DFT results

Q: What does r2SCAN give for Ta2IrAu (P4/mmm, tetragonal)?
A: The formation energy is -0.36 eV/atom.

Task: estimate the r²SCAN+rVV10 result for BaBi2As2 (R-3m, rhombohedral).
Answer: formation energy -0.48 eV/atom